Calculated properties

When RbPt₂Se₃ (space group R3̄m) is calculated with HSE, the calculated band gap is 1.8 eV.